Calculated properties

TaSe₃ (tantalum triselenide) in P2₁/m, monoclinic, Au replacing Ta (site 1 of 2), substitution level 1/12; LDA; near-Fermi-level density of states (DOS, window half-width ≈ 0.4 eV) 0.284 states/eV per atom
Rh₂FeGe in I4/mmm, tetragonal; PBEsol+DMFT at 600 K with a fixed double counting, paramagnetic; energy gap from paramagnetic DMFT 0.0 eV; largest DMFT instantaneous local moment m_inst along the spin quantisation axis 2.96 Bohr magnetons; DMFT long-time local moment along one axis in the paramagnetic state, maximum over sites 2.80 Bohr magnetons
CaNiGe in P4/nmm, tetragonal; r²SCAN; modulus of rigidity (G) 38 GPa; tensile modulus 96 GPa
BiRhTe(100) surface in P2₁3, cubic; r²SCAN; specific surface energy 0.74 J m-2
CsTbCdSe₃ in Cmcm, orthorhombic; r²SCAN+rVV10; effective mass of electrons 0.57 m0
Nb₃Mo₂Rh in Cmmm, orthorhombic; r²SCAN; σ_abs/V for a small spherical nanoparticle in water at λ = 400–700 nm 9.7 μm²/μm³; σ_abs/V for a small spherical nanoparticle in water at λ = 700–1350 nm 2.3 μm²/μm³
Ra2LuPuO6 in Fm-3m; r²SCAN+U; number of electrons in occupied 5f states per Pu atom 4.6; occupied Pu 5f band center relative to the valence band maximum -1.58 eV; number of electrons in occupied 2p states per O atom 4.9; occupied O 2p band center relative to the valence band maximum -2.01 eV
Pb₂Nb₂O₃(SeO₃)₄ in C2/c, monoclinic; r²SCAN; number of electrons in occupied 4p states per Se atom 2.1; occupied Se 4p band center relative to the valence band maximum -4.96 eV; number of electrons in occupied 2p states per O atom 4.8; occupied O 2p band center relative to the valence band maximum -2.82 eV
ZrFeCo in Imma, orthorhombic; r²SCAN; DOS(EF) 0.73 per eV per atom
Mn7Ge in Fm-3m; r²SCAN; mean atomic volume 15.2 Å³ per atom
MnCuGa(10-10) surface in P-62m, hexagonal, 20.1 Å slab; GGA-PBEsol; specific surface energy 1.67 J m-2
Cu₂Ga₂Te₃Se in C2, monoclinic; r²SCAN+rVV10; cv at 298 K 0.262 J g⁻¹ K⁻¹
kappa-aluminium oxide; r²SCAN; dω/dP of the highest-frequency phonon 4.2 cm-1/GPa; γi of the highest-frequency mode 1.02; minimum mode Grüneisen parameter γ_min (ω ≥ 50 cm-1) 0.28; volumetric elastic modulus 222 GPa; vs expt.: Al2O3 (phase not stated): bulk modulus 257 GPa (ceramic)
PbHfV₂O₈ in P-3m1, trigonal; r²SCAN; in-plane (ab) electron effective mass 1.2 m0; electron mass parallel to the c-axis 27 m0
orthorhombic palladium disulfide in Pbca, orthorhombic, O replacing S, growth conditions most conducive to defect formation; r²SCAN+rVV10 with HSE06 band edges; formation energy with the Fermi level at midgap 1.24 eV
ErH₃ (erbium(III) hydride) in Fm-3m, cubic; r²SCAN; ωp 1.60 eV; root-mean-square Fermi velocity 3.39 ×10⁵ m/s; product of resistivity and mean free path 78.4 ×10⁻¹⁶ Ω m²